Compound  Symmetry  Method  Result
Ag4NiTe4  P21/c  r²SCAN+rVV10  volume of the conventional unit cell (Z = 6) 1237 Å³
Cu$_{2}$YLaO$_{6}$  R32, #155  MACE-MPA-0 (machine-learned potential)  cell volume V (hexagonal axes) 343.7 Å³; number of atoms in the cell 30